Computed values

BLYP gives Mo2Ta (Fd-3m, cubic) a density of states within about 0.4 eV of the Fermi level of 1.023 states/eV per atom.
r2SCAN+SOC gives a neutral Va_Mo center in B2 W0.5Mo0.5 (Pm-3m, cubic) (supercell of 32 atoms) a density of states within about 0.4 eV of the Fermi level of 0.459 states/eV per atom.
PBEsol predicts that a neutral Rh_Co center (site 1 of 2) in Al6Co2Ni3Rh (Amm2, orthorhombic) (supercell of 24 atoms) has a density of states within about 0.4 eV of the Fermi level of 0.467 states/eV per atom.
MS0 gives Al2PdTi3 (Cmmm, orthorhombic) a density of states within about 0.4 eV of the Fermi level of 0.902 states/eV per atom.
r2SCAN+SOC gives rock-salt TiC (Fm-3m) a density of states within about 0.4 eV of the Fermi level of 0.139 states/eV per atom.
BEEF-vdW predicts that a Se_As center in As2B3InP2 (Amm2, orthorhombic) (sublattice concentration 1/18) has a density of states within about 0.4 eV of the Fermi level of 0.121 states/eV per atom.
r2SCAN+D3(BJ) predicts that Au2H8Sn (P-1, triclinic) has a density of states within about 0.4 eV of the Fermi level of 0.034 states/eV per atom.
PBEsol predicts that Mg5Sr (P4/mmm, tetragonal) has a density of states within about 0.4 eV of the Fermi level of 0.505 states/eV per atom.
HSE06 predicts that Mo3Nb3PtTa (Pmmm, orthorhombic) has a density of states within about 0.4 eV of the Fermi level of 0.509 states/eV per atom, a highest zone-centre vibration of the computed cell of 265.2 cm⁻¹ and an energy of mixing from Nb4Mo3Pt and Ta4Mo3Pt in the Pmmm structure of -1.040 meV/atom.
HISS predicts that InLaNSc2 (P4/mmm, tetragonal) has a density of states within about 0.4 eV of the Fermi level of 0.499 states/eV per atom and a highest zone-centre vibration of the computed cell of 446.8 cm⁻¹.
HSE06 gives a neutral Va_Nb center (8-fold site) in CuNb3Ru4 (I4/mmm, tetragonal) (supercell of 32 atoms) a density of states within about 0.4 eV of the Fermi level of 0.315 states/eV per atom.
r²SCAN predicts that Mn3Pt (P-4m2) (+1.6% uniaxial strain along [100], other dimensions held) has a density of states within about 0.4 eV of the Fermi level of 0.611 states/eV per atom and a largest spin moment on one atom of 3.540 μB. In the lab, unstrained Mn3Pt (cubic, Pm-3m) shows an ordered moment of 3 μB (for Mn, 77 K).